Simulation summary

According to PBEsol+DMFT, hexagonal BiFeTi₃Sc₃Sb (P6̄2c, hexagonal) has a γ of 58.770 mJ/(mol K²).
According to PBEsol+DMFT, orthorhombic CoTeI (Pmmn, orthorhombic) (at 2 GPa) has a γ of 3.930 mJ/(mol K²).
At the PBEsol+DMFT level, CuBrCl (P21/m) shows a γ of 4.158 mJ/(mol K²).
At the PBEsol+DMFT level, orthorhombic Ti₂Hf₄SiGe₃ (Amm2, orthorhombic) shows a γ of 22.19 mJ/(mol K²).